{"formula": "monoclinic Nb4Li2O11", "sg": "Cc", "xc": "HSE06, of the electrons alone, at long wavelengths", "real part of the refractive index": 2.136, "optical anisotropy Δn": 0.110}
{"formula": "rynersonite (calcium metatantalate)", "xc": "r²SCAN+D3", "remark": "of the electrons alone, at long wavelengths", "real part of the refractive index": 2.14, "optical anisotropy Δn": 0.181}
{"formula": "rutile magnesium fluoride", "xc": "HSE06", "remark": "of the electrons alone, at long wavelengths", "real part of the refractive index": 1.38, "optical anisotropy Δn": 0.0121, "measured": "refractive index = 1.35 (at 4000 nm), size of the birefringence = 0.012 (single crystal, green light, optically positive)"}
{"formula": "baghdadite (ZrCa3Si2O9)", "xc": "revPBE", "remark": "of the electrons alone, at long wavelengths", "real part of the refractive index": 1.80, "optical anisotropy Δn": 0.0341, "measured": "refractive index = 1.67 (baghdadite, at 589 nm, greatest principal value)"}